Calculated properties

Crystal & Symmetry & System & Method & Result \\
\hline
ZnCN₂ & R-3m & - & r2SCAN meta-GGA & mean electron mass 0.68 m_e \\
TiCu3 & I4/mmm & on the lattice of TiAl3 & HSE12s & density of states within about 0.2 eV of the Fermi level 0.368 states/eV per atom; spin polarisation near the Fermi level 24.60 %; largest spin moment on one atom 0.928 μB \\
rhombohedral B₁₃C₂(01-12)/cubic HgF₂(110) stack & - & - & r²SCAN+rVV10 & shortest distance across 1.39 Å; interface dipole -0.38 eV \\
Al₂NbZr₃C₂ & P3m1 & -1% biaxial strain in the (0001) plane & PBEsol+DMFT & largest lasting moment of a d shell in the paramagnet 0.049 μB; largest instantaneous moment of a d shell 1.694 μB; mass enhancement of the quasiparticles 1.021 \\